Simulation summary

Formula & Symmetry & Functional & Result \\
\hline
SrAgRu₂O₈ & #12 & r²SCAN & principal EFG component Vzz at the Ag site -2.57 ×10²¹ V/m²; asymmetry parameter η of the Ag EFG tensor 0.30; principal EFG component Vzz at the Sr site -7.65 ×10²¹ V/m²; asymmetry parameter η of the Sr EFG tensor 0.21; Sr quadrupolar coupling constant CQ (absolute value) 56.4 MHz; highest ν_NQR(Sr) 9.37 MHz \\
MoP₂O₇ & #4 & r2SCAN+U & principal EFG component Vzz at the Mo site -12.6 ×10²¹ V/m²; asymmetry parameter η of the Mo EFG tensor 0.08; Mo quadrupolar coupling constant CQ (absolute value) 6.72 MHz; highest ν_NQR(Mo) 2.01 MHz \\
Fr₂RbTaPo₄ & #121 & r2SCAN+rVV10 & principal EFG component Vzz at the Ta site 0.20 ×10²¹ V/m²; asymmetry parameter η of the Ta EFG tensor 0.00; Ta quadrupolar coupling constant CQ (absolute value) 15.5 MHz; highest ν_NQR(Ta) 3.31 MHz; principal EFG component Vzz at the Po site 8.96 ×10²¹ V/m²; asymmetry parameter η of the Po EFG tensor 0.25 \\
Zr₂Co₃Ge & #166 & r²SCAN & principal EFG component Vzz at the Zr site 3.51 ×10²¹ V/m²; asymmetry parameter η of the Zr EFG tensor 0.00; Zr quadrupolar coupling constant CQ (absolute value) 14.9 MHz; highest ν_NQR(Zr) 4.48 MHz; principal EFG component Vzz at the Co site -1.20 ×10²¹ V/m²; asymmetry parameter η of the Co EFG tensor 0.00 \\
La12Fe6Ga & Im-3 & r²SCAN & principal EFG component Vzz at the Ga site 1.56 ×10²¹ V/m²; asymmetry parameter η of the Ga EFG tensor 0.86; Ga quadrupolar coupling constant CQ (absolute value) 6.45 MHz; highest ν_NQR(Ga) 3.60 MHz \\
Ta(PO₄)₂ & #62 & r²SCAN & principal EFG component Vzz at the Ta site 9.60 ×10²¹ V/m²; asymmetry parameter η of the Ta EFG tensor 0.74; Ta quadrupolar coupling constant CQ (absolute value) 736 MHz; highest ν_NQR(Ta) 149 MHz \\
Ta₂Nb₄Si₅ & #72 & r²SCAN & principal EFG component Vzz at the Ta site -18.2 ×10²¹ V/m²; asymmetry parameter η of the Ta EFG tensor 0.91; Ta quadrupolar coupling constant CQ (absolute value) 1397 MHz; highest ν_NQR(Ta) 273 MHz \\
YCrRh4Ga2 & P4/mmm & r²SCAN & principal EFG component Vzz at the Y site 1.57 ×10²¹ V/m²; asymmetry parameter η of the Y EFG tensor 0.11; principal EFG component Vzz at the Cr site 2.47 ×10²¹ V/m²; asymmetry parameter η of the Cr EFG tensor 0.05; Cr quadrupolar coupling constant CQ (absolute value) 8.97 MHz; highest ν_NQR(Cr) 4.49 MHz \\
Pb₃SnTe₄ & #221 & r2SCAN+rVV10 & principal EFG component Vzz at the Pb site 0.23 ×10²¹ V/m²; asymmetry parameter η of the Pb EFG tensor 0.00; principal EFG component Vzz at the Sn site 0.00 ×10²¹ V/m² \\
CdPdBr₅ & #15 & r2SCAN+rVV10 & principal EFG component Vzz at the Cd site 10.4 ×10²¹ V/m²; asymmetry parameter η of the Cd EFG tensor 0.33 \\
Mg2AgGaAl & P21/m & r²SCAN & principal EFG component Vzz at the Ag site 9.05 ×10²¹ V/m²; asymmetry parameter η of the Ag EFG tensor 0.47; principal EFG component Vzz at the Ga site 6.57 ×10²¹ V/m²; asymmetry parameter η of the Ga EFG tensor 0.23; Ga quadrupolar coupling constant CQ (absolute value) 27.2 MHz; highest ν_NQR(Ga) 13.7 MHz \\
CaMg₃Ag₄ & #123 & r²SCAN & principal EFG component Vzz at the Ca site -0.28 ×10²¹ V/m²; asymmetry parameter η of the Ca EFG tensor 0.00; Ca quadrupolar coupling constant CQ (absolute value) 0.275 MHz; highest ν_NQR(Ca) 0.059 MHz; principal EFG component Vzz at the Ag site 1.69 ×10²¹ V/m²; asymmetry parameter η of the Ag EFG tensor 0.55 \\
TlCuCr₄Se₈ & #216 & r²SCAN & principal EFG component Vzz at the Tl site 0.00 ×10²¹ V/m²; principal EFG component Vzz at the Cu site 0.00 ×10²¹ V/m²; principal EFG component Vzz at the Cr site -1.18 ×10²¹ V/m²; asymmetry parameter η of the Cr EFG tensor 0.00; Cr quadrupolar coupling constant CQ (absolute value) 4.27 MHz; highest ν_NQR(Cr) 2.13 MHz \\
ScIrAl & #189 & r²SCAN & principal EFG component Vzz at the Sc site -1.08 ×10²¹ V/m²; asymmetry parameter η of the Sc EFG tensor 0.30; Sc quadrupolar coupling constant CQ (absolute value) 5.75 MHz; highest ν_NQR(Sc) 1.22 MHz; principal EFG component Vzz at the Al site -0.91 ×10²¹ V/m²; asymmetry parameter η of the Al EFG tensor 0.80 \\
HfTiRh & #107 & r²SCAN & principal EFG component Vzz at the Hf site 5.40 ×10²¹ V/m²; asymmetry parameter η of the Hf EFG tensor 0.00; Hf quadrupolar coupling constant CQ (absolute value) 440 MHz; highest ν_NQR(Hf) 94.3 MHz; principal EFG component Vzz at the Ti site 1.21 ×10²¹ V/m²; asymmetry parameter η of the Ti EFG tensor 0.00 \\
Cs₂YCuI₆ & #12 & r2SCAN+rVV10 & principal EFG component Vzz at the Cu site -4.53 ×10²¹ V/m²; asymmetry parameter η of the Cu EFG tensor 0.46; Cu quadrupolar coupling constant CQ (absolute value) 24.1 MHz; highest ν_NQR(Cu) 12.5 MHz \\
LaIrGe & P213 & r²SCAN & principal EFG component Vzz at the La site 4.30 ×10²¹ V/m²; asymmetry parameter η of the La EFG tensor 0.00; La quadrupolar coupling constant CQ (absolute value) 21.4 MHz; highest ν_NQR(La) 4.59 MHz; principal EFG component Vzz at the Ge site 11.3 ×10²¹ V/m²; asymmetry parameter η of the Ge EFG tensor 0.00 \\
MgRhPt₃ & #63 & r²SCAN & principal EFG component Vzz at the Mg site 0.24 ×10²¹ V/m²; asymmetry parameter η of the Mg EFG tensor 0.60; Mg quadrupolar coupling constant CQ (absolute value) 1.16 MHz; highest ν_NQR(Mg) 0.329 MHz \\
C2H10ClFeN6O3S2 & P-1 & r2SCAN+rVV10 & principal EFG component Vzz at the Fe site -6.75 ×10²¹ V/m²; asymmetry parameter η of the Fe EFG tensor 0.62; principal EFG component Vzz at the Cl site 1.27 ×10²¹ V/m²; asymmetry parameter η of the Cl EFG tensor 0.92; Cl quadrupolar coupling constant CQ (absolute value) 2.51 MHz; highest ν_NQR(Cl) 1.42 MHz \\
Ba₃TeSe₂ & #164 & r2SCAN+rVV10 & principal EFG component Vzz at the Te site 3.15 ×10²¹ V/m²; asymmetry parameter η of the Te EFG tensor 0.00; principal EFG component Vzz at the Se site -0.80 ×10²¹ V/m²; asymmetry parameter η of the Se EFG tensor 0.00 \\
CsZn₄(BO₃)₃ & #13 & r²SCAN & principal EFG component Vzz at the Cs site 12.1 ×10²¹ V/m²; asymmetry parameter η of the Cs EFG tensor 0.37; Cs quadrupolar coupling constant CQ (absolute value) 1.00 MHz; highest ν_NQR(Cs) 0.212 MHz \\
Rb₃Mn₂I₂Cl₅ & #139 & r2SCAN+U+rVV10 & principal EFG component Vzz at the Mn site -0.72 ×10²¹ V/m²; asymmetry parameter η of the Mn EFG tensor 0.00; Mn quadrupolar coupling constant CQ (absolute value) 5.75 MHz; highest ν_NQR(Mn) 1.73 MHz; principal EFG component Vzz at the I site 18.7 ×10²¹ V/m²; asymmetry parameter η of the I EFG tensor 0.00 \\
Y₄GaC₂S & #187 & r²SCAN & principal EFG component Vzz at the S site 2.00 ×10²¹ V/m²; asymmetry parameter η of the S EFG tensor 0.00; S quadrupolar coupling constant CQ (absolute value) 3.35 MHz; highest ν_NQR(S) 1.68 MHz \\
TiNi₆In & #187 & r²SCAN & principal EFG component Vzz at the Ti site -0.47 ×10²¹ V/m²; asymmetry parameter η of the Ti EFG tensor 0.09; Ti quadrupolar coupling constant CQ (absolute value) 2.79 MHz; highest ν_NQR(Ti) 0.598 MHz; principal EFG component Vzz at the In site -0.34 ×10²¹ V/m²; asymmetry parameter η of the In EFG tensor 0.94 \\
ZnTe₅ & #65 & r2SCAN+rVV10 & principal EFG component Vzz at the Zn site 4.73 ×10²¹ V/m²; asymmetry parameter η of the Zn EFG tensor 0.11; Zn quadrupolar coupling constant CQ (absolute value) 13.9 MHz; highest ν_NQR(Zn) 4.17 MHz \\
La2Rh5Zn2Sn & P4/mbm & r²SCAN & principal EFG component Vzz at the La site 12.2 ×10²¹ V/m²; asymmetry parameter η of the La EFG tensor 0.32; La quadrupolar coupling constant CQ (absolute value) 61.0 MHz; highest ν_NQR(La) 12.9 MHz; principal EFG component Vzz at the Zn site -6.15 ×10²¹ V/m²; asymmetry parameter η of the Zn EFG tensor 0.40 \\
Yb₃Al₅O₁₂ garnet & - & r²SCAN & principal EFG component Vzz at the O site 2.08 ×10²¹ V/m²; asymmetry parameter η of the O EFG tensor 0.92; O quadrupolar coupling constant CQ (absolute value) 1.29 MHz; highest ν_NQR(O) 0.346 MHz \\
Tb₇NiI₁₂ & #148 & r2SCAN+rVV10 & principal EFG component Vzz at the Ni site -0.87 ×10²¹ V/m²; asymmetry parameter η of the Ni EFG tensor 0.06; Ni quadrupolar coupling constant CQ (absolute value) 3.42 MHz; highest ν_NQR(Ni) 1.71 MHz \\
NaLiYb₂F₈ & #63 & r²SCAN & principal EFG component Vzz at the Na site 0.72 ×10²¹ V/m²; asymmetry parameter η of the Na EFG tensor 0.91; Na quadrupolar coupling constant CQ (absolute value) 1.81 MHz; highest ν_NQR(Na) 1.02 MHz; principal EFG component Vzz at the Li site -0.21 ×10²¹ V/m²; asymmetry parameter η of the Li EFG tensor 0.28 \\
C₈H₂₄AsInSi₂ & #2 & r2SCAN+rVV10 & principal EFG component Vzz at the In site -27.8 ×10²¹ V/m²; asymmetry parameter η of the In EFG tensor 0.80; In quadrupolar coupling constant CQ (absolute value) 520 MHz; highest ν_NQR(In) 81.9 MHz; principal EFG component Vzz at the As site 5.19 ×10²¹ V/m²; asymmetry parameter η of the As EFG tensor 0.97 \\
CsGd2CuSeS3 & Cmcm & r2SCAN+rVV10 & principal EFG component Vzz at the Cs site 5.13 ×10²¹ V/m²; asymmetry parameter η of the Cs EFG tensor 0.77; Cs quadrupolar coupling constant CQ (absolute value) 0.426 MHz; highest ν_NQR(Cs) 0.085 MHz; principal EFG component Vzz at the Gd site 3.61 ×10²¹ V/m²; asymmetry parameter η of the Gd EFG tensor 0.62 \\
YPSe₂S₂ & #2 & r2SCAN+rVV10 & principal EFG component Vzz at the Y site 2.49 ×10²¹ V/m²; asymmetry parameter η of the Y EFG tensor 0.51; principal EFG component Vzz at the P site -1.75 ×10²¹ V/m²; asymmetry parameter η of the P EFG tensor 0.40 \\